DFT results

Q: What does r²SCAN give for Ni12SiSb3 in P4/mmm?
A: The unscreened plasma energy of free electrons is 3.20 eV, the least unscreened plasma energy over polarisations is 2.72 eV, the lowest plasmon is 17.47 eV, the plasmonic quality −ε1/ε2 at 633 nm is 0.50, the sunlight absorbed by an opaque piece is 39 % and the daylight through a 10 nm film is 26 %.

Q: What does r²SCAN give for LaYRh in P2_1/c?
A: The unscreened plasma energy of free electrons is 2.29 eV, the least unscreened plasma energy over polarisations is 2.02 eV, the lowest plasmon is 11.01 eV, the plasmonic quality −ε1/ε2 at 633 nm is 0.21, the sunlight absorbed by an opaque piece is 46 % and the daylight through a 10 nm film is 35 %.

Task: estimate the r²SCAN result for CaPd2Zn3 in Cmcm.
Answer: unscreened plasma energy of free electrons 4.24 eV, least unscreened plasma energy over polarisations 2.90 eV, lowest plasmon 8.87 eV, plasmonic quality −ε1/ε2 at 633 nm 0.64, sunlight absorbed by an opaque piece 32 % and daylight through a 10 nm film 36 %

Task: estimate the r²SCAN result for Mg6Pt5Ag in P2/m.
Answer: unscreened plasma energy of free electrons 6.07 eV, least unscreened plasma energy over polarisations 5.26 eV, lowest plasmon 15.65 eV, plasmonic quality −ε1/ε2 at 633 nm 0.68, sunlight absorbed by an opaque piece 29 % and daylight through a 10 nm film 27 %

Q: What does r²SCAN give for LiLa2Ir4Ge3 in P-4m2?
A: The unscreened plasma energy of free electrons is 3.26 eV, the least unscreened plasma energy over polarisations is 2.88 eV, the lowest plasmon is 15.17 eV, the sunlight absorbed by an opaque piece is 48 %, the daylight through a 10 nm film is 21 % and the width of hyperbolic range is 0.00 eV.

Task: estimate the r²SCAN result for BaMgIn2Ga in I-4m2.
Answer: unscreened plasma energy of free electrons 3.90 eV, least unscreened plasma energy over polarisations 2.72 eV, lowest plasmon 10.82 eV, plasmonic quality −ε1/ε2 at 633 nm 0.10, sunlight absorbed by an opaque piece 41 % and daylight through a 10 nm film 20 %

Task: estimate the r²SCAN result for Sr3Pd2Au9 in Immm.
Answer: unscreened plasma energy of free electrons 4.07 eV, least unscreened plasma energy over polarisations 3.37 eV, plasmonic quality −ε1/ε2 at 633 nm 0.21, sunlight absorbed by an opaque piece 43 %, daylight through a 10 nm film 35 % and width of hyperbolic range 0.00 eV

Q: What does r²SCAN give for MgHf in P4/nmm?
A: The unscreened plasma energy of free electrons is 3.91 eV, the least unscreened plasma energy over polarisations is 2.87 eV, the lowest plasmon is 13.80 eV, the plasmonic quality −ε1/ε2 at 633 nm is 0.03, the sunlight absorbed by an opaque piece is 38 % and the daylight through a 10 nm film is 16 %.

Q: What does r2SCAN+rVV10 give for La2AsTe in P4/mmm?
A: The unscreened plasma energy of free electrons is 4.03 eV, the least unscreened plasma energy over polarisations is 3.98 eV, the lowest plasmon is 1.28 eV, the width of clear window above plasmon is 0.14 eV, the sunlight absorbed by an opaque piece is 62 % and the daylight through a 10 nm film is 54 %.

Q: What does r²SCAN give for LaNiSiH in P4/nmm?
A: The unscreened plasma energy of free electrons is 4.26 eV, the least unscreened plasma energy over polarisations is 2.99 eV, the lowest plasmon is 14.51 eV, the sunlight absorbed by an opaque piece is 52 %, the daylight through a 10 nm film is 35 % and the width of hyperbolic range is 0.00 eV.

Q: What does r²SCAN give for Y2BiO2 in I4/mmm?
A: The unscreened plasma energy of free electrons is 4.81 eV, the least unscreened plasma energy over polarisations is 0.27 eV, the lowest plasmon is 2.31 eV, the width of clear window above plasmon is 0.40 eV and the sunlight absorbed by an opaque piece is 46 %.

Q: What does r²SCAN give for Hf2WPd in P4/mmm?
A: The unscreened plasma energy of free electrons is 4.96 eV, the least unscreened plasma energy over polarisations is 4.12 eV, the lowest plasmon is 13.36 eV, the sunlight absorbed by an opaque piece is 41 %, the daylight through a 10 nm film is 20 % and the width of hyperbolic range is 0.00 eV.

Task: estimate the r²SCAN result for Mg4AgSn in C2/c.
Answer: unscreened plasma energy of free electrons 4.58 eV, least unscreened plasma energy over polarisations 3.81 eV, lowest plasmon 11.30 eV, plasmonic quality −ε1/ε2 at 633 nm 0.83, sunlight absorbed by an opaque piece 25 % and daylight through a 10 nm film 16 %

Q: What does r²SCAN give for MgTi6S12 in C2/m?
A: The unscreened plasma energy of free electrons is 2.32 eV, the least unscreened plasma energy over polarisations is 0.89 eV, the lowest plasmon is 0.77 eV, the width of clear window above plasmon is 0.08 eV, the sunlight absorbed by an opaque piece is 67 % and the daylight through a 10 nm film is 46 %.

Task: estimate the r²SCAN result for SrCaCuGe3 in Fmmm.
Answer: unscreened plasma energy of free electrons 1.99 eV, least unscreened plasma energy over polarisations 1.50 eV, lowest plasmon 13.37 eV, sunlight absorbed by an opaque piece 57 %, daylight through a 10 nm film 23 % and width of hyperbolic range 0.00 eV

Task: estimate the r²SCAN result for LaRhGa6 in P4/mmm.
Answer: unscreened plasma energy of free electrons 4.99 eV, least unscreened plasma energy over polarisations 4.15 eV, lowest plasmon 14.34 eV, plasmonic quality −ε1/ε2 at 633 nm 0.16, sunlight absorbed by an opaque piece 38 % and daylight through a 10 nm film 24 %